First-principles data

- Cs₂MgH₄ (cesium magnesium hydride) [I4/mmm], -0.8% axial strain in the [100] direction: PBEsol (remark: doubtful: the cell may not be fully relaxed; without LO-TO splitting) highest phonon wavenumber at q = 0 (without LO–TO splitting) 1026 cm^-1
- Ca₄Ti₃O₁₀ (calcium titanium oxide) [Pbca]: r2SCAN (remark: without LO-TO splitting) highest phonon wavenumber at q = 0 (without LO–TO splitting) 807 cm^-1
- ordered In₀.₅Ga₂.₅BSb₄ [R3m]: MACE-MPA-0 (machine-learned potential) (remark: without LO-TO splitting) highest phonon wavenumber at q = 0 (without LO–TO splitting) 474 cm^-1
- ZnC₈O₄F₄·4H₂O [P1̄]: r2SCAN+rVV10 (remark: without LO-TO splitting) highest phonon wavenumber at q = 0 (without LO–TO splitting) 3744 cm^-1
- Ca₃VN₃ (calcium vanadium nitride) [Cmcm]: r2SCAN (remark: without LO-TO splitting) highest phonon wavenumber at q = 0 (without LO–TO splitting) 776 cm^-1
- ZnCu₂SiS₄ [Pmn2₁], pressurized to 2.5 GPa: PBEsol (remark: without LO-TO splitting) highest phonon wavenumber at q = 0 (without LO–TO splitting) 526 cm^-1
- MnRuAs₄ (manganese ruthenium arsenide) [P2/m]: r2SCAN (remark: doubtful; without LO-TO splitting) highest phonon wavenumber at q = 0 (without LO–TO splitting) 293 cm^-1
- Sr4BaS5 [I4/mmm]: SevenNet-l3i5+D3(BJ) (machine-learned potential) (remark: without LO-TO splitting) highest phonon wavenumber at q = 0 (without LO–TO splitting) 249 cm^-1
- PtGe (platinum germanide) [P2₁3]: HSE06 (remark: without LO-TO splitting) highest phonon wavenumber at q = 0 (without LO–TO splitting) 192 cm^-1
- CdCu₂GeTe₄ [I4̄2m]: PET-OMAD-S (machine-learned potential) (remark: without LO-TO splitting) highest phonon wavenumber at q = 0 (without LO–TO splitting) 218 cm^-1
- Zr-Fe-Pt-Bi compound Zr₂FePtBi₂ [I4̄2d]: r2SCAN (remark: without LO-TO splitting) highest phonon wavenumber at q = 0 (without LO–TO splitting) 239 cm^-1
- NbOCl₃ [P4̄2₁m]: r2SCAN+rVV10 (remark: without LO-TO splitting) highest phonon wavenumber at q = 0 (without LO–TO splitting) 649 cm^-1